DFT results

| Formula | Symmetry | Functional | Remark | Result |
|---|---|---|---|---|
| Ga2Fe3Si4 | Cmcm, no. 63 | r2SCAN | - | total magnetic moment per formula unit 0.00 μB |
| γ′-tetrairon nitride | Pm-3m, no. 221 | BLYP | - | net magnetic moment 10.03 μB per formula unit |
| TiTa3S6 | Pmma | r2SCAN+rVV10 | the magnetic order is undecided | net magnetic moment 0.00 μB/formula unit |
| Ge3As4 | I-42m, no. 121 | r2SCAN | - | magnetic moment 0.00 μB/formula unit |
| BaRh2SiS6 | C2 | r2SCAN | - | total magnetic moment per formula unit 0.00 μB |
| Sc3YC3 | P2_13, no. 198 | r2SCAN+rVV10 | - | total spin moment per formula unit 0.00 μB |
| TiVO4 | Pmma | r2SCAN+D3(BJ)-ATM | - | total spin moment per formula unit 1.00 μB |
| GaNiPu | P-62m, no. 189 | r2SCAN | - | net magnetic moment 0.00 μB per formula unit |